First-principles data

1. Mg2NiIr (space group No. 123): DFT (r2SCAN) N(E_F) 0.37 per eV per atom
2. Y8Sb3Te4S (space group No. 166): r²SCAN+rVV10 N(E_F) 0.36 per eV per atom